Calculated properties

| crystal | symmetry | method | result |
|---|---|---|---|
| trigonal SrZnPH | P3m1 | DFT-r2SCAN | conventional cell volume (4 atoms) 69.60 Å³; volume per atom 17.40 Å³ |
| HgZn2S2Se | P3m1 | Stillinger-Weber (force field) | conventional cell volume 134.0 Å³; number of formula units Z 1; volume per atom 22.33 Å³ |
| hexagonal LaHf₃ intermetallic | P6̄m2 | vdW-DF2 | conventional cell volume (Z = 1) 106.8 Å³ |
| half-Heusler NbRuSb | - | OFR2 | conventional cell volume (12 atoms) 230.8 Å³ |
| monoclinic AuSbTe₂O₈ | P2 | DFT-PBEsol | conventional cell volume (12 atoms) 179.0 Å³; volume per atom 14.92 Å³ |
| rutile tantalum dioxide | - | r2SCAN-L | conventional cell volume 71.00 Å³; number of formula units Z 2 |
| stibivanite (VSb₂O₅) | C2/c | r2SCAN+U | conventional cell volume 503.0 Å³; number of formula units Z 4 |
| hexagonal magnesium beryllium selenide (MgBeSe₂) | P6₃mc | PET-MAD-S 1.6 (machine-learned potential) | conventional cell volume (8 atoms) 172.8 Å³; volume per atom 21.60 Å³ |